Computed values

hexagonal RbNiF3 (P63/mmc) was studied in PBE+U, where its cell volume (Z = 6) equals 440.4 Å³ and its volume per atom equals 14.68 Å³.
BaMgPdSn2 (I-4m2, No. 119) was studied in DFT (r2SCAN), where its cell volume (Z = 2) equals 266.2 Å³ and its volume per atom equals 26.62 Å³.
InB3P2Sb2 (R3m, No. 160) was studied in DFT (r2SCAN), where its unit-cell volume (hexagonal axes) equals 437.2 Å³, its number of atoms in the cell equals 24 and its volume per atom equals 18.22 Å³.
Within r²SCAN+D3(BJ), SeS2 (R-3m) is found to have a unit cell volume (hexagonal axes) of 191.7 Å³ and a number of atoms in the cell of 9.
SrCaPt6Ga4 (P6/mmm, No. 191) was studied in DFT (r2SCAN), where its unit cell volume (12 atoms) equals 216.8 Å³.
AlSiTaO6 (P42nm, No. 102) was studied in DFT (PBEsol), where its volume of the unit cell (Z = 2) equals 170.4 Å³.
Within DFT (PBE), KScTi2O6 (P4/mmm, No. 123) is found to have a cell volume (Z = 1) of 115.3 Å³ and a volume per atom of 11.53 Å³.
Ag2HgSiTe4 (I-42m) was studied in r²SCAN+rVV10, where its unit cell volume equals 495.7 Å³ and its number of formula units Z equals 2.
Zr2Pd2InAs (I-42d, No. 122) was studied in DFT-LDA, where its conventional cell volume (Z = 4) equals 469.3 Å³ and its volume per atom equals 19.55 Å³.
CsCrF4 (P-62m) was studied in DFT (r2SCAN), where its conventional cell volume (Z = 3) equals 309.8 Å³ and its volume per atom equals 17.21 Å³.
Within DFT (r2SCAN), Sr2HfSnO6 (Fm-3m, No. 225) is found to have a unit cell volume (40 atoms) of 544.7 Å³ and a volume per atom of 13.62 Å³.
Mg2Si (Fm-3m) was studied in r²SCAN+D3(BJ), where its conventional cell volume equals 250.2 Å³ and its number of formula units Z equals 4.
Within DFT (PBE), Cr2SiP4 (Pnma, No. 62) is found to have a cell volume of 372.4 Å³ and a number of atoms in the cell of 28.
Within PET-OMat-S (machine-learned potential), Ni2CuIn3 (Cmmm, No. 65) is found to have a volume of the conventional unit cell of 215.5 Å³ and a number of atoms in the cell of 12.
Within EAM (force field), MgAu2Al (Fm-3m, No. 225) is found to have a cell volume V of 292.6 Å³, a number of formula units Z of 4 and a volume per atom of 18.28 Å³.
Within HSE03, RhCdIn (Imma, No. 74) is found to have a conventional cell volume of 251.8 Å³, a number of atoms in the cell of 12 and a volume per atom of 20.98 Å³.
Y6V6P17 (Fmm2, No. 42) was studied in DFT (PBE), where its cell volume V (116 atoms) equals 2173 Å³ and its volume per atom equals 18.73 Å³.
ZnAl2As2Se (Cmc21, No. 36) was studied in r²SCAN+rVV10, where its unit cell volume equals 543.1 Å³ and its number of formula units Z equals 4.
CoNiAuAgSn4 (Cm, No. 8) was studied in DFT (r2SCAN), where its unit cell volume (Z = 2) equals 312.3 Å³.
In2TeN (Imma, No. 74) was studied in DFT (PBE), where its unit cell volume (16 atoms) equals 494.4 Å³.
Within hybrid DFT (HSE06), Fe5In (P-3m1, No. 164) is found to have a cell volume (6 atoms) of 83.35 Å³ and a volume per atom of 13.89 Å³.
KCeTeBr2 (Cmcm, No. 63) was studied in r²SCAN+rVV10, where its unit cell volume equals 741.2 Å³ and its number of atoms in the cell equals 20.
Within vdW-DF-cx, cubic Laves phase LaIr2 is found to have a cell volume V (Z = 8) of 448.1 Å³.
C40H24CuN6O6 (P-1, No. 2) was studied in r²SCAN+rVV10, where its volume of the unit cell (Z = 1) equals 810.8 Å³ and its volume per atom equals 10.53 Å³.